- L21 Rh2CuSn: r2SCAN+rVV10 intraband plasma frequency for a-axis polarisation 5.18 eV, ωp,b 5.18 eV, Drude plasma frequency for E ∥ c 5.18 eV, largest principal value of the plasma frequency tensor 5.18 eV